When Hg5Cd5Se4S6 [P2] is calculated with r2SCAN+rVV10, the magnetic moment is 0.00 μB/formula unit.
We ran r2SCAN+U on trigonal CrSnAsO₆ [P3̄1c] and found that its magnetic moment is 0.00 μB/formula unit.
We ran r2SCAN+rVV10 on tetragonal HfTaSe [P4/nmm] and found that its magnetic moment is 0.00 μB/formula unit.
When tetragonal Y₃Fe₂B₂N₃ [I4/mmm] is calculated with PBEsol, the magnetic moment is 2.37 μB/formula unit.
We ran r2SCAN+rVV10 on tetragonal Fr₂CaAt₄ [I4/mmm] and found that its magnetic moment is 0.00 μB/formula unit.
When monoclinic Zr₂Nb₂MoAl [C2/m] is calculated with r²SCAN (remark: the magnetic order is undecided), the magnetic moment is 0.83 μB/formula unit.
We ran PBEsol on tetragonal CaFeSn₃ [I4mm] and found that its magnetic moment is 1.17 μB/formula unit.
We ran r²SCAN on orthorhombic NaTi₂O₄ [Pnma] (remark: the magnetic order is undecided) and found that its magnetic moment is 1.00 μB/formula unit.